We ran r2SCAN+rVV10 on Al3CO2 (P3) (remark: the magnetic order is undecided) and found that its maximum atomic magnetic moment μ_max is 0.05 μB and its spin polarization ratio at the Fermi energy (absolute value) is 26 %.

When Sc3WN5 (Cmcm) is calculated with the learned potential PET-MAD, at its own relaxed structure and not DFT's, the mean atomic volume of the MLFF-optimized structure is 11.21 Å3/atom, the ML-potential energy of formation for structures optimised with the same potential is -1.401 eV/atom and the energy relative to competing phases from a machine-learning potential at its own optimized geometries is 205 meV per atom.